| Crystal | Symmetry | System | Method | Result |
|---|---|---|---|---|
| tetragonal Ag1 Al1 In4 Se8 | No. 111 | temp. 300 K | r2SCAN+rVV10 | v_median of heat carriers along the axis of smallest κ 1.3 km s⁻¹; median lifetime of heat-carrying phonons along the direction of lowest thermal conductivity 49 ps |
| monoclinic Ba1 O9 V4 | No. 13 | temp. 600 K | r2SCAN+U | v_median of heat carriers along the axis of smallest κ 1.7 km s⁻¹; median lifetime of heat-carrying phonons along the direction of lowest thermal conductivity 7.2 ps |
| cubic As12 Os4 Th1 | No. 204 | temp. 300 K | r²SCAN | thermal-conductivity-weighted median phonon group velocity 2.4 km s⁻¹ |
| hexagonal F2 O1 Se1 Sm2 | No. 176 | temp. 300 K | r²SCAN | median speed of heat-carrying phonons along the highest-κ direction 1.6 km s⁻¹; median relaxation time of heat-carrying phonons along the highest-κ direction 8.6 ps |
| tetragonal vanadium dioxide | No. 87 | temp. 300 K | r2SCAN+U | median speed of heat-carrying phonons along the highest-κ direction 3.8 km s⁻¹; median relaxation time of heat-carrying phonons along the highest-κ direction 8.9 ps |
| Cs2AgNbS4 | Fddd | at 300 K | r2SCAN+rVV10 | median speed of heat-carrying phonons along the highest-κ direction 1.3 km s⁻¹; median relaxation time of heat-carrying phonons along the highest-κ direction 2.7 ps |
| monoclinic Se8 V3 W1 | No. 8 | temp. 300 K | r2SCAN+rVV10 | median speed of heat-carrying phonons along the highest-κ direction 2.2 km s⁻¹; median relaxation time of heat-carrying phonons along the highest-κ direction 28 ps |
| CaSe2O5 | Pbcn | at 300 K | r²SCAN | thermal-conductivity-weighted median phonon group velocity 1.7 km s⁻¹; τ_median of heat-conducting phonons 2.1 ps |
| triclinic P1 S1 Se3 Y1 | No. 2 | temp. 600 K | r2SCAN+rVV10 | median speed of heat-carrying phonons along the highest-κ direction 1.5 km s⁻¹; median relaxation time of heat-carrying phonons along the highest-κ direction 6.2 ps |
| orthorhombic palladium phosphide sulfide | No. 60 | temp. 300 K | r2SCAN+rVV10 | median speed of heat-carrying phonons along the highest-κ direction 2.9 km s⁻¹; median relaxation time of heat-carrying phonons along the highest-κ direction 45 ps |
| trigonal Ir1 O6 Ru1 Sr1 | No. 149 | temp. 600 K | r²SCAN | v_median of heat carriers along the axis of smallest κ 1.6 km s⁻¹; median lifetime of heat-carrying phonons along the direction of lowest thermal conductivity 6.6 ps |
| monoclinic technetium trichloride | No. 12 | temp. 600 K | r2SCAN+rVV10 | v_median of heat carriers along the axis of smallest κ 1.4 km s⁻¹; median lifetime of heat-carrying phonons along the direction of lowest thermal conductivity 14 ps |
| monoclinic scandium(III) telluride | No. 11 | temp. 600 K | r2SCAN+rVV10 | v_median of heat carriers along the axis of smallest κ 1.2 km s⁻¹; median lifetime of heat-carrying phonons along the direction of lowest thermal conductivity 17 ps |
| rhombohedral B2 Ca1 O6 Pd1 | No. 148 | temp. 300 K | r²SCAN | median speed of heat-carrying phonons along the highest-κ direction 3.2 km s⁻¹; median relaxation time of heat-carrying phonons along the highest-κ direction 12 ps |
| InNbTeO5(TeO3) | Pca21 | at 600 K | r²SCAN | v_median of heat carriers along the axis of smallest κ 1.2 km s⁻¹; median lifetime of heat-carrying phonons along the direction of lowest thermal conductivity 1.6 ps |
| orthorhombic La4 N2 S3 | No. 58 | temp. 600 K | r²SCAN | v_median of heat carriers along the axis of smallest κ 1.4 km s⁻¹; median lifetime of heat-carrying phonons along the direction of lowest thermal conductivity 5.1 ps |
| rhombohedral Cr3 Ni1 S6 | No. 148 | temp. 300 K | r²SCAN | v_median of heat carriers along the axis of smallest κ 2.0 km s⁻¹; median lifetime of heat-carrying phonons along the direction of lowest thermal conductivity 12 ps |
| rhombohedral Ac2 I2 Si1 | No. 166 | temp. 300 K | r2SCAN+rVV10 | v_median of heat carriers along the axis of smallest κ 0.68 km s⁻¹; median lifetime of heat-carrying phonons along the direction of lowest thermal conductivity 47 ps |
| Ga4B6O15 | R3 | at 300 K | r²SCAN | median speed of heat-carrying phonons along the highest-κ direction 3.4 km s⁻¹; median relaxation time of heat-carrying phonons along the highest-κ direction 14 ps |
| monoclinic Al3 F12 Na1 Rb2 | No. 11 | temp. 300 K | r²SCAN | median speed of heat-carrying phonons along the highest-κ direction 2.0 km s⁻¹; median relaxation time of heat-carrying phonons along the highest-κ direction 0.78 ps |
| trigonal H6 K2 Mg1 Ru1 | No. 164 | temp. 300 K | r²SCAN | median speed of heat-carrying phonons along the highest-κ direction 4.8 km s⁻¹ |
| monoclinic Cs2 O2 Se2 U1 | No. 12 | temp. 300 K | r2SCAN+rVV10 | v_median of heat carriers along the axis of smallest κ 1.0 km s⁻¹; median lifetime of heat-carrying phonons along the direction of lowest thermal conductivity 13 ps |
| monoclinic copper selenate | No. 15 | temp. 300 K | r²SCAN | v_median of heat carriers along the axis of smallest κ 1.5 km s⁻¹; median lifetime of heat-carrying phonons along the direction of lowest thermal conductivity 14 ps |
| orthorhombic vanadium(V) oxide | No. 62 | temp. 300 K | r2SCAN+rVV10 | v_median of heat carriers along the axis of smallest κ 1.8 km s⁻¹; median lifetime of heat-carrying phonons along the direction of lowest thermal conductivity 13 ps |